Q: What does SCAN give for orthorhombic Sn3GeSi2 (No. 21)?
A: The atomic volume is 27.7 Å³ per atom.

Task: estimate the r²SCAN result for orthorhombic Ru6Zr5Sc (No. 65).
Answer: Sc 3d projected DOS at the Fermi level (states/eV per Sc atom) 0.15, Zr 4d projected DOS at the Fermi level (states/eV per Zr atom) 0.20 and Ru 4d projected DOS at the Fermi level (states/eV per Ru atom) 0.16

Q: What does r²SCAN give for tetragonal CuSrF4 (No. 140)?
A: The per-atom electron population of the occupied Cu(3d) states is 9.1, the Cu 3d-band center vs. VBM (occupied states) is -1.30 eV, the per-atom electron population of the occupied F(2p) states is 5.7 and the F 2p-band center vs. VBM (occupied states) is -3.04 eV.

Task: estimate the r²SCAN result for KLi6SbO6 (R-3m).
Answer: atomic volume 10.0 Å³ per atom